compound; symmetry; method; result
Sc2GaSi; P21/m; DFT-r2SCAN; "unit cell volume 152.2 Å³; number of formula units Z 2; volume per atom 19.02 Å³"
Ba1 Ge1 Ni1; P4/nmm; DFT-PBEsol; "unit cell volume 159.7 Å³; number of formula units Z 2"
Ba1 Ca3 Se4; Imma; DFT-HSE06; "conventional cell volume 931.2 Å³; number of formula units Z 4"
MgCdB4C4; P2/m; DFT-PBE; "cell volume (10 atoms) 102.7 Å³; volume per atom 10.27 Å³"